strontium aluminum silicide Sr2Al7Si (P-4m2, No. 115) by DFT-r2SCAN → principal EFG component V_zz at the Sr site 1.19 ×10²¹ V/m², η of the EFG at Sr 0.74, absolute value of the nuclear quadrupole coupling constant of strontium 8.76 MHz, highest Sr NQR frequency 1.39 MHz, principal EFG component V_zz at the Si site -3.64 ×10²¹ V/m², η of the EFG at Si 0.00
ordered ScI1.5Br0.5 (C2/m, No. 12) by r2SCAN+rVV10 → in-plane effective mass of holes 1.6 m_e, m_dh* 3.4 m_e, hole effective density of states (Nv) at 300 K 1.6e+20 cm⁻³, separation of the two highest valence bands in the VBM spin channel 0.01 eV, absolute VBM↑–VBM↓ separation 0.18 eV
copper niobium oxide Cu3Nb2O8 (P-1, No. 2), at 600 K by DFT-r2SCAN → lattice thermal conductivity (k_L) 2.0 W/(m K), phonon thermal conductivity of the isotopically pure crystal 2.0 W/(m K), phonon thermal conductivity for a grain size of 100 nm 1.8 W/(m K), phonon thermal diffusivity 0.68 mm²/s, constant-volume volumetric heat capacity ρc_v 2.90 MJ/(m³ K), C_v-weighted anharmonic phonon linewidth as % of frequency 7.5
intermetallic MnIrCoAl (P4/nmm, No. 129), +2.4% uniaxial strain along [001] by rVV10 → magnetic moment per atom 1.06 Bohr magnetons per atom